DFT results

r²SCAN with HSE06 band edges gives In$_2$AsP(110) covered by AuIn$_2$ (remark: this method failed its lab check) a Φ$_{Bp}$ of 0.66 eV.